crystal, symmetry, case, method, remark, result, experiment
(C4H5O2N3)(NH3), P1, -, HSE06+D3, -, computed band gap 3.7 eV, -
ordered HgSe0.5S0.5, "P-4m2, #115", -, PET-OMAD-S (machine-learned potential), -, energy of mixing from HgS and HgSe in the F-43m structure 4.503 meV/atom, -
Ba2SrI6, "Immm, #71", -, r²SCAN+rVV10, -, net magnetic moment 0.0 μB/atom, -
Fe3Ag, "Pm-3m, #221", -, DFT-PBEsol, -, net magnetic moment 1.9 μB/atom, -
TlCrCl3, "C2/c, #15", -, DFT-r2SCAN, -, density 4.63 g/cm³; cohesive energy 3.23 eV/atom, -
dipotassium tetrabromopalladate (K2PdBr4), "P4/mmm, #123", +1% uniaxial strain along [001], DFT-PBEsol, without LO-TO splitting, highest zone-center phonon frequency 259 cm-1, unstrained K2PdBr4 (P4/mmm): highest zone-centre phonon 260 cm⁻¹ (vibrational spectroscopy)
YZnGe, "P6_3/mmc, #194", -, DFT-r2SCAN, -, density 6.22 g/cm³; energy above competing phases 35 meV/atom; cohesive energy 3.90 eV/atom; states at Fermi level 0.44 per eV per atom, -
Ba2MoO4, "I4/mmm, #139", -, DFT-r2SCAN, -, largest atomic moment 0.91 μB; magnetisation 0.00 T; size of the spin polarisation at Fermi level 0.0 %; lead of parallel spins over the best other order -58.7 meV per magnetic atom, -
Cs2NaCoCl6, Fm-3m, -, r²SCAN+rVV10, -, net magnetic moment 0.0 μB/atom, -
Ba2InO3Cl, "P4/nmm, #129", -, DFT-HSE06, -, computed least direct gap 4.19 eV, -
LaBiOSe2, "P4/nmm, #129", -, r²SCAN+rVV10, -, exfoliation energy 33.9 meV/Å²; exfoliation energy without the dispersion term 17.5 meV/Å², -
CeOsPN, "P4/nmm, #129", -, DFT-r2SCAN, -, density 9.93 g/cm³; cohesive energy 6.25 eV/atom; states at Fermi level 0.386 per eV per atom, -